Simulation summary

Crystal  Space group  System  Functional  Remark  Result
ZnAgCuSiSTe3  P1, no. 1  (001)-plane biaxial strain: -1.6%  MACE-MPA-0 (machine-learned potential)  -  energy relative to the unstrained cell 2.121 meV/atom; mean in-plane stress, positive in tension -0.808 GPa
Sc2N  P6_3mc, no. 186  (11-20) in-plane biaxial strain of +3.6%, no out-of-plane cell relaxation  PET-MAD-S 1.6 (machine-learned potential)  -  energy relative to the unstrained cell 27.73 meV/atom; mean in-plane stress, positive in tension 7.281 GPa
Fe4EuCaSi4  Cmmm, no. 65  (010)-plane biaxial strain: -1%  MACE-MPA-0 (machine-learned potential)  -  energy relative to the unstrained cell 1.682 meV/atom; mean in-plane stress, positive in tension -1.710 GPa
Al4PAs3  Pmm2  -3% uniaxial strain along [001]  PET-MAD-S 1.6 (machine-learned potential)  -  energy relative to the unstrained cell 4.566 meV/atom; uniaxial stress, positive in tension -2.113 GPa
TaNb11  Immm  +1% biaxial strain in the (010) plane  GFN1-xTB (tight binding)  -  energy relative to the unstrained cell 2.099 meV/atom; mean in-plane stress, positive in tension 1.512 GPa
ordered Ba0.5Sr0.5O  P-6m2, no. 187  uniaxial strain ε = -1% along [11-20]  AM05  -  energy relative to the unstrained cell 0.578 meV/atom; uniaxial stress, positive in tension -1.014 GPa
Zn5RuSc  P4/mmm, no. 123  (001) in-plane biaxial strain of +2.4%, no out-of-plane cell relaxation  MACE-MPA-0 (machine-learned potential)  doubtful: it relaxed to a cell whose proportions differ from the given one's by over 8%  energy relative to the unstrained cell 9.961 meV/atom; mean in-plane stress, positive in tension 3.609 GPa
SrB6  Pm-3m  -2.25% uniaxial strain along [110], other dimensions held  PET-OMat-S (machine-learned potential)  -  energy relative to the unstrained cell 4.917 meV/atom; uniaxial stress, positive in tension -6.726 GPa
Cd5Mg2STe6  R3m, no. 160  (0001)-plane biaxial strain: +1.2%  DFT-PBEsol  -  energy relative to the unstrained cell 2.023 meV/atom; mean in-plane stress, positive in tension 0.827 GPa
RhRb3O4  I4/mmm, no. 139  uniaxial strain ε = -3% along [100]  PET-OMat-S (machine-learned potential)  -  energy relative to the unstrained cell 3.671 meV/atom; uniaxial stress, positive in tension -1.874 GPa
chalcopyrite CdSnAs2  I-42d  +0.75% biaxial strain in the (110) plane  DFT-r2SCAN  -  energy relative to the unstrained cell 0.909 meV/atom; mean in-plane stress, positive in tension 0.768 GPa
L12 Pd3V  -  (111)-plane biaxial strain: +1.6%  DFT-r2SCAN  not the ground state; doubtful  energy relative to the unstrained cell 8.259 meV/atom
Sr2TeI2  P-3m1  +2% biaxial strain in the (0001) plane, other dimensions held  DFT (LDA)  -  energy relative to the unstrained cell 4.147 meV/atom; mean in-plane stress, positive in tension 0.931 GPa
ordered W0.5Mo0.5O3  -  2D sheet, isotropic in-plane strain of -1%  DFT-PBEsol  -  energy relative to the unstrained cell 3.024 meV/atom; mean in-plane stress, positive in tension -2.428 N/m
InAl5N4As2  R3  +0.8% biaxial strain in the (0001) plane  DFT-PBEsol  -  energy relative to the unstrained cell 1.540 meV/atom; mean in-plane stress, positive in tension 1.933 GPa
Rb2Li2TeSe  Imma  +2% uniaxial strain along [001]  DFT (LDA)  -  energy relative to the unstrained cell 0.762 meV/atom; uniaxial stress, positive in tension 0.517 GPa
Co3Cu  P-6m2  -0.8% biaxial strain in the (0001) plane  MEAM (force field)  -  energy relative to the unstrained cell 1.589 meV/atom; mean in-plane stress, positive in tension -2.833 GPa
anti-ReO3 copper nitride  -  shear strain of +1.8% between the [001] and [110] directions  GAM  -  energy relative to the unstrained cell 0.211 meV/atom; shear stress 0.240 GPa
wurtzite AlN  P63mc  +1.5% shear strain between [1-100] and [11-20]  PBEsol+D3  -  energy relative to the unstrained cell 0.880 meV/atom; shear stress 1.820 GPa
AuIr3Y4  P4/mmm, no. 123  [100] axis strained by +3%, remaining dimensions unchanged  MACE-MPA-0 (machine-learned potential)  -  energy relative to the unstrained cell 8.703 meV/atom; uniaxial stress, positive in tension 4.449 GPa
chalcopyrite copper gallium diselenide  I-42d, no. 122  (110)-plane biaxial strain: +2.25%  DFT-PBEsol  -  energy relative to the unstrained cell 8.631 meV/atom; mean in-plane stress, positive in tension 2.804 GPa
ScNbO4 (scandium niobate)  C2/m, no. 12  (001)-plane biaxial strain: +1.6%  DFT-PBEsol  -  energy relative to the unstrained cell 7.334 meV/atom; mean in-plane stress, positive in tension 5.242 GPa
Al2Ru  I4/mmm, no. 139  (100) in-plane biaxial strain of +1.5%, no out-of-plane cell relaxation  PET-OMat-S (machine-learned potential)  -  energy relative to the unstrained cell 7.158 meV/atom; mean in-plane stress, positive in tension 5.276 GPa
ordered In0.25Ga0.75Te0.75Se0.25  P3m1, no. 156  (0001)-plane biaxial strain: +0.75%  DFT (LDA)  -  energy relative to the unstrained cell 0.884 meV/atom; mean in-plane stress, positive in tension 0.672 GPa
HgBeZn2S2Se2  P2  +3% shear strain between [001] and [010]  PET-MAD-S 1.6 (machine-learned potential)  -  energy relative to the unstrained cell 2.015 meV/atom; shear stress 1.059 GPa
SnHf2SSe5  P3m1, no. 156  [11-20] axis strained by +2.4%, remaining dimensions unchanged  vdW-DF2  -  energy relative to the unstrained cell 4.628 meV/atom; uniaxial stress, positive in tension 2.194 GPa
ordered Ga0.5Al0.5N  R3m, no. 160  (0001)-plane biaxial strain: +1.2%  CHGNet 0.3.0 (machine-learned potential)  -  energy relative to the unstrained cell 3.193 meV/atom; mean in-plane stress, positive in tension 3.640 GPa
Ni2AgIO6  R3, no. 146  (0001)-plane biaxial strain: +2%  PET-OMat-S (machine-learned potential)  not the ground state  energy relative to the unstrained cell 6.948 meV/atom; mean in-plane stress, positive in tension 4.565 GPa
Co2RuNi2Al5  P4mm  -4.5% uniaxial strain along [001], other dimensions held  DFT-PBEsol  doubtful  energy relative to the unstrained cell 28.19 meV/atom
IrCuLa2As2O2  P-4m2, no. 115  (001)-plane biaxial strain: -1.5%  MACE-MPA-0 (machine-learned potential)  -  energy relative to the unstrained cell 3.307 meV/atom; mean in-plane stress, positive in tension -1.949 GPa
CuCo6Ti5  Immm, no. 71  uniaxial strain ε = +3% along [001]  EAM (force field)  doubtful: it relaxed to a cell whose proportions differ from the given one's by over 8%  energy relative to the unstrained cell 1.654 meV/atom; uniaxial stress, positive in tension 0.914 GPa
InSc2Y3N6  C2/m, no. 12  uniaxial strain ε = +2.4% along [010]  DFT-r2SCAN  -  energy relative to the unstrained cell 6.108 meV/atom; uniaxial stress, positive in tension 5.896 GPa